Computed values

Formula, Space group, Theory, Result
Ca6CuGa5, "Cmmm, no. 65", r2SCAN meta-GGA, elastic stiffness constant C11 84.8 GPa; elastic stiffness constant C12 4.7 GPa; elastic stiffness constant C13 38.4 GPa; elastic stiffness constant C22 86.8 GPa; elastic stiffness constant C23 34.8 GPa; elastic stiffness constant C33 53.8 GPa
Pd8Ga2Se, "C2/m, no. 12", r2SCAN meta-GGA, elastic stiffness constant C44 45.0 GPa; elastic stiffness constant C55 27.9 GPa; elastic stiffness constant C66 37.5 GPa; elastic stiffness constant C15 -13.8 GPa; elastic stiffness constant C25 7.5 GPa; elastic stiffness constant C35 5.7 GPa
YAg4Ga2, "Cmmm, no. 65", r2SCAN meta-GGA, elastic stiffness constant C11 100 GPa; elastic stiffness constant C12 92.3 GPa; elastic stiffness constant C13 82.5 GPa; elastic stiffness constant C22 114 GPa; elastic stiffness constant C23 84.6 GPa; elastic stiffness constant C33 104 GPa
Ba2LaMnTe5, Cmc21, r2SCAN+rVV10, elastic stiffness constant C11 60.6 GPa; elastic stiffness constant C12 22.5 GPa; elastic stiffness constant C13 27.1 GPa; elastic stiffness constant C22 49.5 GPa; elastic stiffness constant C23 20.0 GPa; elastic stiffness constant C33 46.2 GPa